At the r²SCAN+rVV10 level, MgNiGe₃As₄ [P3m1] (remark: the magnetic order is undecided) shows a net moment per formula unit of 0.06 μB. According to r²SCAN, CrV₃O₆ [Ia3̄] has a net moment per formula unit of 0.00 μB. According to r²SCAN+rVV10, Sc₂BiO [P4/nmm] has a net moment per formula unit of 0.00 μB. According to r²SCAN+U, double perovskite Ba₂MnWO₆ [Fm3̄m] has a net moment per formula unit of 0.00 μB. According to r²SCAN, MgTa2O4 [Pnnm] has a net moment per formula unit of 0.00 μB. At the r²SCAN level, Ni2MnAl [P4/mmm] shows a net moment per formula unit of 4.77 μB. According to r²SCAN, CuMgF₆ [R3̄] has a net moment per formula unit of 0.00 μB. According to r²SCAN+U, Na₂CoO₃ [Fddd] has a net moment per formula unit of 0.00 μB. According to r²SCAN, Li₂CdB₂ [P6̄m2] has a net moment per formula unit of 0.00 μB. According to r²SCAN, CsRh₃Pb₃ [R3̄m] has a net moment per formula unit of 0.00 μB. At the r²SCAN level, EuRuOsP₂ [I4̄m2] shows a net moment per formula unit of 6.84 μB. According to r²SCAN, RhZnAl₂ [P6₃mc] has a net moment per formula unit of 0.00 μB. According to r²SCAN, Hf₂CoIn [P4/mmm] (remark: the magnetic order is undecided) has a net moment per formula unit of 1.3 μB. According to r²SCAN, Mn3Co [Cmcm] has a net moment per formula unit of 4.47 μB. At the r²SCAN level, Fe₂Zn₅ [R3̄m] (remark: the magnetic order is undecided) shows a net moment per formula unit of 5.42 μB. According to r²SCANh, TlSr₂TaO₆ [C2/m] has a net moment per formula unit of 0.00 μB. At the PBE level, CsBaNi₄As₄ [P4/mmm] shows a net moment per formula unit of 0.00 μB. According to HSE06, EuPo [Fm-3m] has a net moment per formula unit of 7.0 μB. According to PBEsol, MnFe₇N₂ [I4/mmm] (remark: doubtful; another spin order may be lower) has a net moment per formula unit of 12.16 μB. According to r²SCAN, TiZn₅ [Cmmm] has a net moment per formula unit of 0.00 μB. According to LDA, cubic NiAs₂ has a net moment per formula unit of 0.00 μB. According to r²SCAN, Ni₂ZnGe₃ [R3m] has a net moment per formula unit of 0.00 μB. According to r²SCAN+rVV10, NbReO₆ [P2₁] has a net moment per formula unit of 0.00 μB. At the r²SCAN+rVV10 level, C₄N₄Se [Cmcm] shows a net moment per formula unit of 0.00 μB. According to r²SCAN, BaPdSb [P-6m2] has a net moment per formula unit of 0.00 μB. According to r²SCAN, Cu₃Nb(PO₄)₄ [Pm] has a net moment per formula unit of 2.00 μB. According to r²SCAN, Pu₂CS [R3̄m] has a net moment per formula unit of 0.00 μB. According to PBEsol, FeO2I [C2/m] has a net moment per formula unit of 0.00 μB. According to r²SCAN+rVV10, Ba3Ge4C2 [Ibam] has a net moment per formula unit of 0.00 μB. According to PBE, LuTiTaO₆ [P2₁] has a net moment per formula unit of 0.00 μB. According to r²SCAN+rVV10, Ac₂O₃ [P3̄m1] has a net moment per formula unit of 0.00 μB. At the r²SCAN level, SrTiO₃ [Ima2] shows a net moment per formula unit of 0.00 μB.